We ran r2SCAN on Co2FeGa (P4/mmm) and found that its interband imaginary permittivity ε″ at 0.5 eV is 20, its interband imaginary permittivity ε″ at 0.75 eV is 19, its interband imaginary permittivity ε″ at 1 eV is 37, its interband imaginary permittivity ε″ at 1.25 eV is 30, its interband imaginary permittivity ε″ at 1.5 eV is 27 and its interband imaginary permittivity ε″ at 2 eV is 31.
When Ca3 Nb1 Pd12 (P4/mmm) is calculated with r2SCAN, the interband imaginary permittivity ε″ at 0.5 eV is 54, the interband imaginary permittivity ε″ at 0.75 eV is 33, the interband imaginary permittivity ε″ at 1 eV is 22, the interband imaginary permittivity ε″ at 1.25 eV is 29, the interband imaginary permittivity ε″ at 1.5 eV is 33 and the interband imaginary permittivity ε″ at 2 eV is 23.
When Dy1 Tl1 (Pm-3m) is calculated with r2SCAN, the interband imaginary permittivity ε″ at 3 eV is 10 and the interband imaginary permittivity ε″ at 5 eV is 8.0.
When B1 Pd2 Rh4 Sc2 (I4/mmm) is calculated with r2SCAN, the interband imaginary permittivity ε″ at 0.5 eV is 56, the interband imaginary permittivity ε″ at 0.75 eV is 40, the interband imaginary permittivity ε″ at 1 eV is 24, the interband imaginary permittivity ε″ at 1.25 eV is 20, the interband imaginary permittivity ε″ at 1.5 eV is 17 and the interband imaginary permittivity ε″ at 2 eV is 28.
We ran r2SCAN on Ba1 Ga1 Zn1 (C2/m) and found that its interband imaginary permittivity ε″ at 3 eV is 13 and its interband imaginary permittivity ε″ at 5 eV is 5.0.
We ran r²SCAN+rVV10 on C1 I1 Y1 (C2/m) and found that its interband imaginary permittivity ε″ at 3 eV is 3.6 and its interband imaginary permittivity ε″ at 5 eV is 2.6.
We ran r2SCAN on Au1 Pd3 (Imm2) and found that its interband imaginary permittivity ε″ at 3 eV is 10 and its interband imaginary permittivity ε″ at 5 eV is 5.2.
When Mg2 Sc2 Ti1 (I4/mmm) is calculated with r2SCAN, the interband imaginary permittivity ε″ at 3 eV is 13 and the interband imaginary permittivity ε″ at 5 eV is 3.2.
We ran r2SCAN on Hf1 Ru2 Si1 (P4/mmm) and found that its interband imaginary permittivity ε″ at 3 eV is 15 and its interband imaginary permittivity ε″ at 5 eV is 18.
When Ag2 Ba3 Zn9 (Immm) is calculated with r2SCAN, the interband imaginary permittivity ε″ at 3 eV is 9.3 and the interband imaginary permittivity ε″ at 5 eV is 3.8.
We ran r2SCAN on Al1 Y6 Zn5 (Cmmm) and found that its interband imaginary permittivity ε″ at 0.5 eV is 12, its interband imaginary permittivity ε″ at 0.75 eV is 7.8, its interband imaginary permittivity ε″ at 1 eV is 10, its interband imaginary permittivity ε″ at 1.25 eV is 19, its interband imaginary permittivity ε″ at 1.5 eV is 22 and its interband imaginary permittivity ε″ at 2 eV is 20.
We ran r2SCAN on Cu1 Ir2 Mg6 (P-3m1) and found that its interband imaginary permittivity ε″ at 0.5 eV is 79, its interband imaginary permittivity ε″ at 0.75 eV is 64, its interband imaginary permittivity ε″ at 1 eV is 37, its interband imaginary permittivity ε″ at 1.25 eV is 20, its interband imaginary permittivity ε″ at 1.5 eV is 16 and its interband imaginary permittivity ε″ at 2 eV is 14.
When Sc4Pt5Al (P4/mmm) is calculated with r2SCAN, the interband imaginary permittivity ε″ at 0.5 eV is 62, the interband imaginary permittivity ε″ at 0.75 eV is 51, the interband imaginary permittivity ε″ at 1 eV is 20, the interband imaginary permittivity ε″ at 1.25 eV is 13, the interband imaginary permittivity ε″ at 1.5 eV is 12 and the interband imaginary permittivity ε″ at 2 eV is 9.8.
We ran r2SCAN on Cd1 Hg4 Sc3 (R-3m) and found that its interband imaginary permittivity ε″ at 3 eV is 13 and its interband imaginary permittivity ε″ at 5 eV is 5.0.
We ran r2SCAN on Ca2YAu3 (Cmmm) and found that its interband imaginary permittivity ε″ at 3 eV is 6.8 and its interband imaginary permittivity ε″ at 5 eV is 5.8.
When Ta1 Ti1 Zn2 (P4/mmm) is calculated with r2SCAN, the interband imaginary permittivity ε″ at 0.5 eV is 33, the interband imaginary permittivity ε″ at 0.75 eV is 27, the interband imaginary permittivity ε″ at 1 eV is 21, the interband imaginary permittivity ε″ at 1.25 eV is 22, the interband imaginary permittivity ε″ at 1.5 eV is 20 and the interband imaginary permittivity ε″ at 2 eV is 17.
When Zr4Co3Al16 (P4/mmm) is calculated with r2SCAN, the interband imaginary permittivity ε″ at 3 eV is 16 and the interband imaginary permittivity ε″ at 5 eV is 14.
We ran r2SCAN on Au5 La2 Zn5 (Pmmm) and found that its interband imaginary permittivity ε″ at 0.5 eV is 97, its interband imaginary permittivity ε″ at 0.75 eV is 62, its interband imaginary permittivity ε″ at 1 eV is 31, its interband imaginary permittivity ε″ at 1.25 eV is 23, its interband imaginary permittivity ε″ at 1.5 eV is 18 and its interband imaginary permittivity ε″ at 2 eV is 15.
When ZrTi2AuC (P4/mmm) is calculated with r2SCAN, the interband imaginary permittivity ε″ at 3 eV is 11 and the interband imaginary permittivity ε″ at 5 eV is 9.3.
We ran r2SCAN on Pt5 Si1 Zr1 (P4/mmm) and found that its interband imaginary permittivity ε″ at 3 eV is 24 and its interband imaginary permittivity ε″ at 5 eV is 11.
We ran r2SCAN on Ba1 Mg10 Zn2 (Fmmm) and found that its interband imaginary permittivity ε″ at 0.5 eV is 127, its interband imaginary permittivity ε″ at 0.75 eV is 84, its interband imaginary permittivity ε″ at 1 eV is 54, its interband imaginary permittivity ε″ at 1.25 eV is 48, its interband imaginary permittivity ε″ at 1.5 eV is 37 and its interband imaginary permittivity ε″ at 2 eV is 17.
We ran r2SCAN on Sr5In4Al (P4/mmm) and found that its interband imaginary permittivity ε″ at 3 eV is 5.0 and its interband imaginary permittivity ε″ at 5 eV is 4.7.
When Be1 Ir2 Ti1 (Fm-3m) is calculated with r2SCAN, the interband imaginary permittivity ε″ at 3 eV is 17 and the interband imaginary permittivity ε″ at 5 eV is 13.
When Al3 Pd2 Sc3 Si1 (P-62m) is calculated with r2SCAN, the interband imaginary permittivity ε″ at 3 eV is 12 and the interband imaginary permittivity ε″ at 5 eV is 8.9.
We ran r2SCAN on Au1 N2 Zr4 (Cmcm) and found that its interband imaginary permittivity ε″ at 3 eV is 11 and its interband imaginary permittivity ε″ at 5 eV is 7.9.
When Co2 Cu1 Se4 (C2/m) is calculated with r2SCAN, the interband imaginary permittivity ε″ at 0.5 eV is 18, the interband imaginary permittivity ε″ at 0.75 eV is 24, the interband imaginary permittivity ε″ at 1 eV is 24, the interband imaginary permittivity ε″ at 1.25 eV is 25, the interband imaginary permittivity ε″ at 1.5 eV is 19 and the interband imaginary permittivity ε″ at 2 eV is 23.
We ran r2SCAN on TiCu3Ga (Cmcm) and found that its interband imaginary permittivity ε″ at 0.5 eV is 40, its interband imaginary permittivity ε″ at 0.75 eV is 35, its interband imaginary permittivity ε″ at 1 eV is 27, its interband imaginary permittivity ε″ at 1.25 eV is 26, its interband imaginary permittivity ε″ at 1.5 eV is 22 and its interband imaginary permittivity ε″ at 2 eV is 16.
When Au2 Li1 Mg1 Sr1 (I-4m2) is calculated with r2SCAN, the interband imaginary permittivity ε″ at 0.5 eV is 77, the interband imaginary permittivity ε″ at 0.75 eV is 61, the interband imaginary permittivity ε″ at 1 eV is 24, the interband imaginary permittivity ε″ at 1.25 eV is 14, the interband imaginary permittivity ε″ at 1.5 eV is 13 and the interband imaginary permittivity ε″ at 2 eV is 13.
When Zr3AuN (Cmcm) is calculated with r2SCAN, the interband imaginary permittivity ε″ at 0.5 eV is 36, the interband imaginary permittivity ε″ at 0.75 eV is 34, the interband imaginary permittivity ε″ at 1 eV is 28, the interband imaginary permittivity ε″ at 1.25 eV is 27, the interband imaginary permittivity ε″ at 1.5 eV is 24 and the interband imaginary permittivity ε″ at 2 eV is 22.
When Au1 C1 Mn2 (R-3m) is calculated with r2SCAN, the interband imaginary permittivity ε″ at 3 eV is 11 and the interband imaginary permittivity ε″ at 5 eV is 10.
We ran r2SCAN on Co3 Ge2 La1 (P63/mmc) and found that its interband imaginary permittivity ε″ at 3 eV is 11 and its interband imaginary permittivity ε″ at 5 eV is 8.0.
We ran r2SCAN on In1 Pd3 Pt2 (P21/m) and found that its interband imaginary permittivity ε″ at 0.5 eV is 117, its interband imaginary permittivity ε″ at 0.75 eV is 67, its interband imaginary permittivity ε″ at 1 eV is 43, its interband imaginary permittivity ε″ at 1.25 eV is 34, its interband imaginary permittivity ε″ at 1.5 eV is 28 and its interband imaginary permittivity ε″ at 2 eV is 19.